Q: What does r2SCAN, for the best-conducting or the mean polarisation give for ThCoSn in P-62m (remark: above a zero of ε1 at 0.45 eV that is too damped to count)?
A: The Epl of the lowest plasmon mode (best-conducting or average polarization) is 14.99 eV.

Task: estimate the r2SCAN, for the best-conducting or the mean polarisation result for Sc2In2S in R-3m.
Answer: Epl of the lowest plasmon mode (best-conducting or average polarization) 12.51 eV

Q: What does r2SCAN, for the best-conducting or the mean polarisation give for La4ZnTe3 in Cmmm (remark: above a zero of ε1 at 0.75 eV that is too damped to count)?
A: The Epl of the lowest plasmon mode (best-conducting or average polarization) is 10.60 eV.

Task: estimate the r2SCAN, for the best-conducting or the mean polarisation result for PbHgSe in Cmme (wavelength: 633, thickness: 10) (remark: above a zero of ε1 at 0.72 eV that is too damped to count).
Answer: Epl of the lowest plasmon mode (best-conducting or average polarization) 12.76 eV

Q: What does r2SCAN+rVV10, for the best-conducting or the mean polarisation give for PbTe3 in P4/mmm (remark: above a zero of ε1 at 1.46 eV that is too damped to count)?
A: The Epl of the lowest plasmon mode (best-conducting or average polarization) is 5.62 eV.

Task: estimate the r2SCAN, for the best-conducting or the mean polarisation result for CaAg in Cmcm.
Answer: Epl of the lowest plasmon mode (best-conducting or average polarization) 4.08 eV

Q: What does r2SCAN, for the best-conducting or the mean polarisation give for ScHf3N4 in Cmmm?
A: The Epl of the lowest plasmon mode (best-conducting or average polarization) is 2.98 eV.